Simulation summary

Compound	Symmetry	Case	Functional	Remark	Result
Y4Se3S	Pm-3m, #221	-	PBEsol	-	lowest q = 0 optical phonon frequency ν_opt (minus sign if imaginary) 57.39 cm^-1
ZnI2 (zinc iodide)	P-3m1, #164	-	r²SCAN+D3(BJ)	-	lowest q = 0 optical phonon frequency ν_opt (minus sign if imaginary) 52.31 cm^-1
AlB4N5	R3m, #160	at 5 GPa	PBEsol	-	lowest q = 0 optical phonon frequency ν_opt (minus sign if imaginary) 171.9 cm^-1; κ_l,avg (300 K) 222.7 W/mK; lattice thermal conductivity perpendicular to the c axis at 300 K 293.0 W/mK; average lattice thermal conductivity of the isotopically pure crystal at 300 K 272.1 W/mK
K5H4Br	R-3m, #166	-	PBEsol	-	lowest q = 0 optical phonon frequency ν_opt (minus sign if imaginary) 42.05 cm^-1
TiZrTa2Si2	I4mm, #107	-	PBEsol	-	lowest q = 0 optical phonon frequency ν_opt (minus sign if imaginary) 133.2 cm^-1
SrNiZnAl2	I4mm, #107	cell parameters taken from SrPtZnAl2	r2SCAN	-	lowest q = 0 optical phonon frequency ν_opt (minus sign if imaginary) 111.8 cm^-1
YScIn2N4	P4/mmm	+2.4% biaxial strain in the (001) plane	r2SCAN	doubtful	lowest q = 0 optical phonon frequency ν_opt (minus sign if imaginary) -146.9 cm^-1
NdBiO2Te	P21/m, #11	-	MACE-MPA-0 (machine-learned potential)	-	lowest q = 0 optical phonon frequency ν_opt (minus sign if imaginary) 55.54 cm^-1
TiMoSi2C4	P3m1, #156	at 8 GPa	PET-OMat-S (machine-learned potential)	-	lowest q = 0 optical phonon frequency ν_opt (minus sign if imaginary) 79.40 cm^-1
VMoO2	R-3m, #166	-	AM05	-	lowest q = 0 optical phonon frequency ν_opt (minus sign if imaginary) 140.5 cm^-1
SrAg2Se2	P-3m1	-	HISS+SOC	-	lowest q = 0 optical phonon frequency ν_opt (minus sign if imaginary) 54.98 cm^-1
Mg2ZnO3	P-3m1, #164	-	r2SCAN	-	lowest q = 0 optical phonon frequency ν_opt (minus sign if imaginary) 142.4 cm^-1; lattice thermal conductivity perpendicular to the c axis at 300 K 14.25 W/mK; average lattice thermal conductivity of the isotopically pure crystal at 300 K 13.02 W/mK
CaGa2Se2Te2	Cccm, #66	-	HISS	-	lowest q = 0 optical phonon frequency ν_opt (minus sign if imaginary) 36.28 cm^-1
Ta4Nb4MnFe	Cmmm, #65	+1.6% [010] uniaxial strain	PBEsol	-	lowest q = 0 optical phonon frequency ν_opt (minus sign if imaginary) 76.03 cm^-1
K3MgCuBiO6	C2, #5	-	r2SCAN	-	lowest q = 0 optical phonon frequency ν_opt (minus sign if imaginary) -48.78 cm^-1
RuRh2Pt	I-4m2, #119	+1% [001] uniaxial strain	r2SCAN	-	lowest q = 0 optical phonon frequency ν_opt (minus sign if imaginary) 154.2 cm^-1